We ran DFT-r2SCAN on PtMnTi$_{2}$ (P4/mmm, no. 123) and found that its per-atom electron population of the occupied Ti(3d) states is 2.9, its occupied Ti 3d band center relative to the Fermi level is -2.12 eV, its per-atom electron population of the occupied Mn(3d) states is 5.8, its occupied Mn 3d band center relative to the Fermi level is -2.22 eV, its per-atom electron population of the occupied Pt(5d) states is 8.9 and its occupied Pt 5d band center relative to the Fermi level is -4.53 eV.
We ran r2SCAN+rVV10 on the (110) surface of AsTe (Fm-3m) (ending in AsTe over AsTe) and found that its surface energy per unit area is 0.45 J/m^2.
When InWO$_{4}$ (Cmmm, no. 65) (+3% (001) biaxial strain) is calculated with vdW-DF-cx, the density of states within about 0.2 eV of the Fermi energy is 0.201 states/eV per atom, the strain energy per atom is 18.54 meV atom⁻¹ and the average in-plane stress (σ$_{xx}$ + σ$_{yy}$)/2 (tensile > 0) is 7.872 GPa.
When AgBa$_{2}$Te$_{4}$ (P-4m2, no. 115) is calculated with r2SCAN+rVV10, the DOS at E$_{F}$ is 0.40 per eV per atom.
When SnSi2 (P3m1) (+2.4% biaxial strain in the (0001) plane) is calculated with SevenNet-0 (machine-learned potential), the mean atomic volume is 25.5 Å³ per atom.
When BaO$_{2}$F$_{3}$ (P-1, no. 2) is calculated with r2SCAN+rVV10, the formation energy relative to the convex hull is 60 meV atom⁻¹, the atomisation energy per atom is 3.87 eV atom⁻¹ and the density is 3.76 g/cm3.
We ran PBEsol+DMFT on ordered Hf$_{0.5}$Zr$_{0.5}$TiNiRu (P-4m2, no. 115) and found that its highest long-lived on-site d-electron moment in the paramagnetic (PM) phase is 0.155 Bohr magnetons, its max. instantaneous d moment is 1.598 Bohr magnetons and its effective mass enhancement is 1.221.
We ran r2SCAN+rVV10 shifted to the HSE06 gap on SrBaSiSe$_{4}$ (P2$_{1}$/m, no. 11) and found that its direct optical absorption onset E$_{onset}$ at 1 μm⁻¹ is 3.27 eV, its theoretical optical absorption onset relative to E$_{g}$ is 0.19 eV, its direct optical absorption onset E$_{onset}$ at 10 μm⁻¹ is 4.00 eV, its direct contribution to the absorption coefficient at 589 nm is 0.00 per μm and its ideal PCE at 0.5 μm absorber thickness (direct transitions only) is 2.5 %.